DFT results

RaPbSO₆ (No. 149); r2SCAN+rVV10; formation energy: -1.47 eV per atom